compound & symmetry & functional & result \\
\hline
Hf₂OSe & P6₃/mmc, No. 194 & PBEsol & formation energy -1.6 eV per atom \\
K₆HBr₅ & C2/m, No. 12 & r2SCAN+rVV10 & mean Bader charge (K) 0.83 e; mean Bader charge (H) -0.80 e; mean Bader charge (Br) -0.84 e \\